NiRuSn2V2 (space group I-42d) by r2SCAN → minimum optical phonon frequency ω_min at the Γ point (imaginary modes negative) 83.83 cm⁻¹
AuCNb2 (space group R-3m), ε_biax = +1% in the (10-10) plane by MACE-MPA-0 (machine-learned potential) → minimum optical phonon frequency ω_min at the Γ point (imaginary modes negative) 64.75 cm⁻¹